PBEsol gives PbCdSe2 [P4/mmm] a formation energy of -0.45 eV atom⁻¹. r2SCAN gives AgMgCl3 [R-3] ((0001) in-plane biaxial strain of +3%) (remark: without LO-TO splitting) a highest-frequency Γ mode without LO–TO splitting of 280 cm^-1. r2SCAN predicts that Cu6NaSe4 [R-3m] has a calculated density of 6.16 g/cm3. r²SCAN+rVV10 gives Rh(111) bonded to AlF3(10−10) an interfacial separation of 2.58 angstrom. r2SCAN predicts that MnNi3S4 [P-43m] has a site-resolved magnetic moment (Ni) of 0.61 Bohr magnetons, a site-resolved magnetic moment (Mn) of -1.50 Bohr magnetons and a site-resolved magnetic moment (S) of 0.10 Bohr magnetons. r²SCAN+U gives Ti2Zr7O9 [P-62m] a modulus of rigidity of 124 GPa and a Young modulus of 306 GPa. r²SCAN+U gives FeMg2O3 [P-1] an energy above hull (E_hull) of 16 meV/atom and a calculated density of 4.39 g/cm3. WC predicts that a substitutional phosphorus impurity at the sulfur site (next to 3 W) in a sheet of SnW2TaS8 (1 of 32 replaced) has a vacuum work function of 5.83 eV. r²SCAN shifted to the HSE06 gap predicts that CuCrZrS4 [P2/m] has a calculated absorption onset relative to the band gap of 0.04 eV, a direct absorption onset at α = 10 μm⁻¹ of 1.68 eV, a direct absorption coefficient at 589 nm of 31 per μm and a theoretical maximum power conversion efficiency of a 0.5 μm thick solar cell from direct absorption of 28.0 %. PBEsol gives the (100) surface of SrCrNiP2 [I-4m2] (11.4 Å film) a vacuum work function of 3.90 eV. PBEsol predicts that Cr2NiAu [P4/mmm] (+1.2% uniaxial strain along [110]) has an average volume per atom of 12.9 Å³ per atom. MS2 predicts that Al4CN2O [I-42m] has a calculated VBM–CBM gap of 2.26 eV.